Calculated properties

r2SCAN+rVV10 gives monoclinic CuTaF8 [P2/c, #13] (remark: the magnetic order is undecided) a largest atomic moment of 1.22 μB, a magnetisation of 0.19 T and a lead of parallel spins over the best other order of 0.0 meV per magnetic atom.
r²SCAN predicts that LiMn2Pd3 [Pmmm] has a largest atomic moment of 4.13 μB, a magnetisation of 0.00 T, a size of the spin polarisation at Fermi level of 0.00 % and a lead of parallel spins over the best other order of -77 meV per magnetic atom.